{"compound": "LaMn2", "space_group": "Fd-3m", "method": "GGA-PBEsol", "remark": "not the ground state", "volume of the conventional unit cell (Z = 8) [Å³]": 399.6}
{"compound": "Ca₃Bi₂Br₆", "space_group": "R3̄m, no. 166", "method": "vdW-DF-cx", "conventional cell volume (hexagonal axes) [Å³]": 1117, "number of formula units Z": 3}
{"compound": "Ni₃Sn₄", "space_group": "C2/m, no. 12", "method": "GGA-PBE", "unit cell volume (Z = 2) [Å³]": 263.0}
{"compound": "IrSi₆₄", "space_group": "R3̄m, no. 166", "method": "r²SCAN", "conventional cell volume (hexagonal axes, Z = 3) [Å³]": 3908}
{"compound": "Ta₂AgCl₁₂", "space_group": "P1̄, no. 2", "method": "r2SCAN+D3(BJ)", "volume of the unit cell (Z = 1) [Å³]": 379.6}
{"compound": "Ag₃In", "space_group": "P3̄m1, no. 164", "method": "PET-OMat-S (machine-learned potential)", "unit cell volume (Z = 1) [Å³]": 77.74, "volume per atom [Å³]": 19.44}
{"compound": "Fe₃Co₃Ni", "space_group": "I4mm, no. 107", "method": "PET-OMat-S (machine-learned potential)", "volume of the unit cell (14 atoms) [Å³]": 159.1}
{"compound": "wurtzite CdSe", "space_group": "P63mc", "method": "revPBE", "unit-cell volume (Z = 2) [Å³]": 122.1}
{"compound": "half-Heusler NbRuSb", "method": "GGA-PBEsol", "unit cell volume (12 atoms) [Å³]": 229.6, "volume per atom [Å³]": 19.13}
{"compound": "NaB6", "space_group": "Pm-3m", "method": "r²SCAN", "unit cell volume [Å³]": 71.47, "number of formula units Z": 1}
{"compound": "zinc-blende lithium iodide", "method": "SevenNet-0+D3(BJ) (machine-learned potential)", "unit cell volume [Å³]": 246.4, "number of formula units Z": 4}
{"compound": "lanthanum yttrium oxide", "space_group": "R3̄, no. 148", "method": "WC", "unit cell volume (hexagonal axes) [Å³]": 472.4, "number of atoms in the cell": 30}
{"compound": "Al4Sb3P", "space_group": "Imma", "method": "SevenNet-0 (machine-learned potential)", "unit cell volume [Å³]": 916.0, "number of atoms in the cell": 32, "volume per atom [Å³]": 28.63}
{"compound": "Sn5Si3", "space_group": "Amm2", "method": "rVV10", "volume of the conventional unit cell [Å³]": 481.5, "number of atoms in the cell": 16}
{"compound": "C₆H₉N₃S₂", "space_group": "P2₁, no. 4", "method": "r2SCAN+D3(BJ)", "unit-cell volume (40 atoms) [Å³]": 462.6, "volume per atom [Å³]": 11.57}
{"compound": "MgAu₄As₂", "space_group": "P4₂/mnm, no. 136", "method": "GGA-PBEsol", "volume of the conventional unit cell (Z = 2) [Å³]": 271.6}
{"compound": "Pt₂Ni₃", "space_group": "C2/m, no. 12", "method": "PET-OMat-S (machine-learned potential)", "cell volume (10 atoms) [Å³]": 128.7}
{"compound": "SbTeCl", "space_group": "Pmn2₁, no. 31", "method": "r2SCAN+rVV10", "cell volume V [Å³]": 192.4, "number of formula units Z": 2, "volume per atom [Å³]": 32.06}
{"compound": "(S₁₂)(CO₂)", "space_group": "R3̄m, no. 166", "method": "HSE06+D3", "volume of the conventional unit cell (hexagonal axes, 45 atoms) [Å³]": 1101, "volume per atom [Å³]": 24.47}
{"compound": "Co₃Ga", "space_group": "P6₃/mmc, no. 194", "method": "r²SCAN", "cell volume V (Z = 2) [Å³]": 91.36}
{"compound": "Ru₅RhAl₆", "space_group": "P4/mmm, no. 123", "method": "PET-OMat-S (machine-learned potential)", "unit cell volume [Å³]": 162.6, "number of atoms in the cell": 12}
{"compound": "YCoAl₂", "space_group": "Cmcm, no. 63", "method": "r²SCAN", "volume of the conventional unit cell (Z = 4) [Å³]": 282.2}
{"compound": "MgAu₂SiTe₄", "space_group": "I4̄2m, no. 121", "method": "PET-OMat-S (machine-learned potential)", "cell volume V (Z = 2) [Å³]": 503.0}
{"compound": "AgAuSn", "space_group": "F4̄3m, no. 216", "method": "r²SCAN", "volume of the conventional unit cell [Å³]": 268.5, "number of atoms in the cell": 12, "volume per atom [Å³]": 22.37}